{"formula": "Hf3ZrN4", "sg": "Pm-3m", "xc": "GGA-PBE", "unit-cell volume (8 atoms) [Å³]": 94.16}